DFT results

Fr₂AgBiBr₅Cl (I4mm)
functional: GAM
remark: doubtful: it includes the strain energy of another functional's geometry
energy of mixing from Fr2AgBiCl6 and Fr2AgBiBr6 in the Fm-3m structure: 2.785 meV/atom